According to DFT-PBEsol, AuSnSb (P2_13) has a frequency of the lowest Γ-point optical mode (negative values denote imaginary frequencies) of 45.27 cm^-1.
According to DFT (r2SCAN), PdCu4Sb (F-43m) has a frequency of the lowest Γ-point optical mode (negative values denote imaginary frequencies) of 44.05 cm^-1.
According to N12, CsK2Cl3 (P-3m1) (at the lattice parameters of CsK2Br3) has a frequency of the lowest Γ-point optical mode (negative values denote imaginary frequencies) of 23.83 cm^-1.
At the PET-OMat-S (machine-learned potential) level, In4Ga3N2As5 (R3m) shows a frequency of the lowest Γ-point optical mode (negative values denote imaginary frequencies) of 25.77 cm^-1.
At the PET-OMAD-S (machine-learned potential) level, SrYZn (I4/mmm) shows a frequency of the lowest Γ-point optical mode (negative values denote imaginary frequencies) of 64.00 cm^-1.
At the DFT (r2SCAN) level, Mg4Sc4ZnNi (Cmmm) shows a frequency of the lowest Γ-point optical mode (negative values denote imaginary frequencies) of -52.13 cm^-1.
At the GFN1-xTB (tight binding) level, WMoS3Se (P3m1) (+3.6% uniaxial strain along [0001], other dimensions held) (remark: doubtful: it relaxed to a cell whose proportions differ from the given one's by over 8%) shows a frequency of the lowest Γ-point optical mode (negative values denote imaginary frequencies) of 16.57 cm^-1.
According to DFT (r2SCAN), Cd5ZnSSe5 (R3) has a frequency of the lowest Γ-point optical mode (negative values denote imaginary frequencies) of 36.95 cm^-1.
At the rVV10 level, Hg3As2I2 (C2/m) shows a frequency of the lowest Γ-point optical mode (negative values denote imaginary frequencies) of 23.92 cm^-1.
At the MACE-MPA-0 (machine-learned potential) level, InSbO2 (R-3m) shows a frequency of the lowest Γ-point optical mode (negative values denote imaginary frequencies) of 62.67 cm^-1.
According to DFT-PBEsol, CdHgSTe (Cm) (+2.4% shear strain between [010] and [001]) has a frequency of the lowest Γ-point optical mode (negative values denote imaginary frequencies) of 21.62 cm^-1.
According to MACE-MPA-0 (machine-learned potential), La3Y3Zn3Mg2Al (Imm2) has a frequency of the lowest Γ-point optical mode (negative values denote imaginary frequencies) of 44.04 cm^-1.
According to PET-OMat-S (machine-learned potential), MgLa2Al7 (P-4m2) has a frequency of the lowest Γ-point optical mode (negative values denote imaginary frequencies) of 57.64 cm^-1.
According to hybrid DFT (HSE06), Ti3Ag (Pm-3n) has a frequency of the lowest Γ-point optical mode (negative values denote imaginary frequencies) of 128.3 cm^-1.
At the PET-OMat-S (machine-learned potential) level, Pb3Si2 (R-3m) shows a frequency of the lowest Γ-point optical mode (negative values denote imaginary frequencies) of 13.62 cm^-1.
According to DFT-PBEsol, Al5AsSb4 (R3m) has a frequency of the lowest Γ-point optical mode (negative values denote imaginary frequencies) of 37.46 cm^-1.
At the MACE-MPA-0 (machine-learned potential) level, NaAlSe2 (C2) shows a frequency of the lowest Γ-point optical mode (negative values denote imaginary frequencies) of 49.62 cm^-1.
According to DFT-PBEsol, WVRh6 (P-6m2) has a frequency of the lowest Γ-point optical mode (negative values denote imaginary frequencies) of 108.6 cm^-1, an ab-plane electron-phonon resistivity at room temperature of 14.98 μΩ cm, a phonon-limited resistivity along the c axis at room temperature of 12.80 μΩ cm, an electron-phonon mass enhancement parameter λ of 0.306 and an electronic mean free path ℓ at room temperature of 9.078 nm.
At the DFT-PBEsol level, Mg2Cd2HgS5 (Imm2) shows a frequency of the lowest Γ-point optical mode (negative values denote imaginary frequencies) of 29.44 cm^-1, a direction-averaged optical dielectric constant of 5.754 and a n∞ (orientational average) of 2.399.
According to DFT-PBEsol, HfIrCu (Cmcm) ((010)-plane biaxial strain: +0.8%) has a frequency of the lowest Γ-point optical mode (negative values denote imaginary frequencies) of 84.20 cm^-1.
At the DFT-PBEsol level, MgMnC2O6 (R-3) shows a frequency of the lowest Γ-point optical mode (negative values denote imaginary frequencies) of 170.9 cm^-1.
At the DFT (r2SCAN) level, Bi2WO6 (Aea2) (-0.75% [010] uniaxial strain) shows a frequency of the lowest Γ-point optical mode (negative values denote imaginary frequencies) of -34.24 cm^-1, a direction-averaged optical dielectric constant of 5.666 and a n∞ (orientational average) of 2.380.
At the MACE-MPA-0 (machine-learned potential) level, Si3N (P6_322) shows a frequency of the lowest Γ-point optical mode (negative values denote imaginary frequencies) of -359.9 cm^-1.
At the hybrid DFT (HSE06) level, In2Al2N3P (Pmm2) shows a frequency of the lowest Γ-point optical mode (negative values denote imaginary frequencies) of 84.89 cm^-1.
At the optB86b-vdW level, PtSi2 (Fm-3m) shows a frequency of the lowest Γ-point optical mode (negative values denote imaginary frequencies) of 246.9 cm^-1.
According to DFT (r2SCAN), FeRh4ZnIn2 (P4/mmm) has a frequency of the lowest Γ-point optical mode (negative values denote imaginary frequencies) of 89.26 cm^-1.
According to DFT-PBEsol, CuAl3As2Te2 (P-4m2) has a frequency of the lowest Γ-point optical mode (negative values denote imaginary frequencies) of 49.86 cm^-1.
At the hybrid DFT (HSE06) level, NiSi (Pmmn) (+3% shear strain between [010] and [100]) shows a frequency of the lowest Γ-point optical mode (negative values denote imaginary frequencies) of 180.3 cm^-1.
At the rVV10 level, PbGe2SeTe2 (P3m1) shows a frequency of the lowest Γ-point optical mode (negative values denote imaginary frequencies) of 41.19 cm^-1.
According to DFT (r2SCAN), GaAl3SbAs3 (P3m1) has a frequency of the lowest Γ-point optical mode (negative values denote imaginary frequencies) of 50.09 cm^-1.
At the PET-OMAD-S (machine-learned potential) level, Mg2CdZnSe4 (Amm2) shows a frequency of the lowest Γ-point optical mode (negative values denote imaginary frequencies) of 33.02 cm^-1.
At the GFN1-xTB (tight binding) level, InGa2P2As (I-4m2) (1.5 GPa) shows a frequency of the lowest Γ-point optical mode (negative values denote imaginary frequencies) of 59.40 cm^-1.